According to DFT-PBEsol, InAlP2 (P-4m2) (-0.8% uniaxial strain along [110]) has an average transverse strain of 0.285 %.